{"formula": "L12 PdCu3", "xc": "r2SCAN", "remark": "without LO-TO splitting", "ω_max(Γ) [cm⁻¹]": 243}